DFT results

| compound | symmetry | functional | result |
|---|---|---|---|
| AgGe7Te16 | I-4, tetragonal | r²SCAN+rVV10 | conventional cell volume (Z = 2) 1528 Å³; volume per atom 31.83 Å³ |
| Cu3Nb2O8 | P-1, triclinic | DFT-r2SCAN | conventional cell volume (Z = 1) 149.8 Å³; volume per atom 11.52 Å³ |
| GaBN2 | P-4m2 | DFT-r2SCAN | conventional cell volume (4 atoms) 33.69 Å³; volume per atom 8.424 Å³ |
| fcc silver | - | EAM (force field) | conventional cell volume 68.40 Å³; number of atoms in the cell 4; volume per atom 17.10 Å³ |
| Zr3P4 | I-43d, cubic | DFT (LDA) | conventional cell volume (28 atoms) 467.2 Å³; volume per atom 16.69 Å³ |
| CsRbCd2Sb2 | P4mm, tetragonal | DFT-PBEsol | conventional cell volume 206.6 Å³; number of formula units Z 1; volume per atom 34.44 Å³ |
| Ag2GaScS4 | I-4, tetragonal | DFT (LDA) | conventional cell volume 343.4 Å³; number of atoms in the cell 16 |
| zirconium germanate (ZrGeO4) | I41/a, tetragonal | MS-PBEl | conventional cell volume (24 atoms) 255.3 Å³ |